{"compound": "In4SnTe7", "space_group": "Pmn21", "method": "phonons at Γ and the response to a field (r²SCAN+rVV10)", "static dielectric constant ε_s (AMSET input)": 12.1, "effective phonon energy for polar optical scattering [meV]": 17}
{"compound": "O4SiTi", "space_group": "Cmmm", "system": "15 GPa", "method": "r²SCAN", "longest center-to-vertex distance in the Si coordination polyhedron [Å]": 1.786, "relative volume variation [%]": -4.883}
{"compound": "Ba3In7Sn4", "space_group": "C2/m", "method": "r²SCAN", "plasma energy [eV]": 2.89, "Fermi velocity v_F (rms) [×10⁵ m/s]": 5.02, "ρ_0λ product [×10⁻¹⁶ Ω m²]": 32.5, "lowest plasma frequency ω_p [eV]": 2.74, "maximum Drude plasma frequency [eV]": 3.13, "product of resistivity and electron mean free path along the most favourable axis [×10⁻¹⁶ Ω m²]": 28.3}
{"compound": "AlBa2Pd2", "space_group": "C2/c", "method": "r²SCAN", "worst-axis ρ_0λ [×10⁻¹⁶ Ω m²]": 71.6}
{"compound": "Cu2Te3Zr", "space_group": "P2_1/m", "method": "rVV10", "mean atomic volume [Å3/atom]": 26.5}
{"compound": "β-SeSn", "system": "Se vacancy (V_{Se}), in the growth regime where the defect forms most readily", "method": "r²SCAN+rVV10 with HSE06 band edges", "remark": "further charges may be stable; By its imaginary polar vibration the perfect crystal would distort at 0 K, and these numbers are for the undistorted form", "E_f(q = +2, E_F = E_VBM) [eV]": 0.79, "E_f(q = +1, E_F = E_VBM) [eV]": 1.26, "E_f(q = 0, E_F = E_VBM) [eV]": 1.31}
{"compound": "AuGe2Pd7", "space_group": "I4/mmm", "method": "r²SCAN", "E_f [eV per atom]": -0.35}
{"compound": "Be on amorphous Al2O3", "method": "r²SCAN", "remark": "a learned potential made the glass", "metal work function after separation from the dielectric [eV]": 4.172, "unrelaxed W_ad [J/m^2]": 2.410}
{"compound": "Br2CaCuO2Sr", "space_group": "I4mm", "method": "r²SCAN+rVV10", "density-of-states mass of conduction electrons [m_e]": 2.4, "conduction band effective density of states N_c at room temperature [cm⁻³]": 9.5e+19, "ΔE to next CB (same spin) [eV]": 3.48, "effective hole mass [m_e]": 0.59, "valence band DOS mass [m_e]": 2.4, "valence-band effective DOS at room temperature [cm⁻³]": 9.1e+19}
{"compound": "Cs4Ce3YS8", "space_group": "R-3m", "method": "r²SCAN+rVV10", "ab-plane effective electron mass [m_e]": 0.64, "electron effective mass m_e* along the c direction [m_e]": 0.68}
{"compound": "Ag2LaSc", "space_group": "P4/mmm", "method": "r²SCAN", "first-neighbor distance r(Sc–Ag) [Å]": 2.92, "first-neighbor distance r(La–Ag) [Å]": 3.35}
{"compound": "CaGeO8P2(311) slab", "space_group": "C2/c", "system": "top layer O, then half a plane of O and O, from the bulk band edges", "method": "HSE", "surface EA [eV]": 3.06}